First-principles data

compound & space group & case & method & remark & result \\
\hline
MgAl$_{2}$Te$_{4}$ & P4/nbm & - & MS2 & doubtful: it includes the strain energy of another functional's geometry & ΔH$_{f}$ -0.5 eV atom⁻¹ \\
BaYCuCoO$_{5}$ & P4mm & - & r²SCAN+U & - & one-dimensional r.m.s. amplitude of vibration of barium atoms at 298 K 0.084 Å; one-dimensional r.m.s. amplitude of vibration of yttrium atoms at 298 K 0.070 Å; one-dimensional r.m.s. amplitude of vibration of copper atoms at 298 K 0.070 Å; one-dimensional r.m.s. amplitude of vibration of cobalt atoms at 298 K 0.065 Å; one-dimensional r.m.s. amplitude of vibration of oxygen atoms at 298 K 0.085 Å \\
P-4m2 InGaP2(100) [zincblende (110)] on I4/mmm Li2CN2(101) & - & - & r²SCAN+rVV10 & - & work of separation W$_{sep}$ 0.41 J/m^2; closest atomic contact across the interface 2.39 Å; interfacial dipole energy 1.46 eV \\
CsCl-type RuSi & Pm-3m & - & r2SCAN & - & atomic volume 12 A^3/atom \\
Cu2InGaTe4 & I-42m & at 300 K & r²SCAN+rVV10 & - & lattice contribution to the thermal conductivity along a within one grain of size 100 nm 4.5 W/mK; lattice thermal conductivity along the b axis within a single 100 nm grain 4.5 W/mK; c-axis lattice thermal conductivity of a single 100 nm grain 3.3 W/mK \\
SrTi$_{2}$F$_{10}$ & C2/c & - & r2SCAN & - & single-crystal elastic constant C11 76.5 GPa; single-crystal elastic constant C12 41.4 GPa; single-crystal elastic constant C13 53.4 GPa; single-crystal elastic constant C22 76.2 GPa; single-crystal elastic constant C23 38.3 GPa; single-crystal elastic constant C33 82.0 GPa \\
strontium aluminum niobate & I4/m & - & LDA & - & calculated band gap 3.1 eV \\
SrMg$_{2}$As$_{2}$O$_{8}$ & P$\bar{3}$ & - & PBEsol & - & static k value 9 \\